First-principles data

r2SCAN+rVV10 run on PaSe6Tl8 (R-3, #148) finished: effective mass of conduction electrons within the a–b plane = 0.37 m0, electron effective mass along the c axis = 0.54 m0
r2SCAN+U+rVV10 run on Cl8Fe2Na (C2/m, #12) finished: conduction-band effective mass at 25° from [101] = 25 m0
r2SCAN+U run on Cl8Li3MnNa3 (R-3m, #166) finished: effective mass of conduction electrons within the a–b plane = 16 m0, electron effective mass along the c axis = 25 m0
r2SCAN+rVV10 run on C24H19NO5S (P1, #1) finished: effective electron mass in the a direction = 1.8 m0
r²SCAN run on BiO3Zn (P-1, #2) finished: conduction-band effective mass at 10° from [1−1−1] = 1.0 m0, conduction-band effective mass at 10° from [1−11] = 1.5 m0, conduction-band effective mass at 6° from [110] = 4.0 m0
r2SCAN+U run on CrMn2O12P3 (C2/c, #15) finished: effective electron mass along a* = 0.85 m0, effective mass of electrons along the crystallographic b axis = 2.3 m0, electron effective mass along the c axis = 2.8 m0
r2SCAN+rVV10 run on γ-GaSe (R3m, #160) finished: effective mass of conduction electrons within the a–b plane = 0.24 m0, electron effective mass along the c axis = 0.28 m0 [experimental value: GaSe (hexagonal, P63/mmc): electron mass = 0.5 m_e (in the basal plane), electron mass = 1.6 m_e (along c)]
r2SCAN+rVV10 run on Y2AtCl2 (C2/m) finished: effective mass of electrons along the crystallographic b axis = 0.90 m0, electron mass 3° off the c-axis = 1.5 m0, electron eff. mass (3° off the (100) normal) = 9.1 m0